Calculated properties

We ran r2SCAN+rVV10 on Ba2C2At (space group C2/c, monoclinic) and found that its energy above hull is 0.0 meV/atom, its states at Fermi level is 0.54 per eV per atom, its unenhanced Sommerfeld coefficient is 6.30 mJ/(mol K²), its density is 5.48 g/cm³ and its formation energy with spin-orbit coupling is -0.656 eV/atom.
When Ba2ZnGeO (space group P21/m, monoclinic) is calculated with r2SCAN+rVV10, the vibrational entropy (50 K) is 30.5 J/(mol K), the vibrational entropy (100 K) is 80.5 J/(mol K), the vibrational entropy (200 K) is 151.5 J/(mol K), the vibrational entropy (298 K) is 198.0 J/(mol K), the vibrational entropy (600 K) is 283.0 J/(mol K) and the vibrational entropy (1000 K) is 346.0 J/(mol K).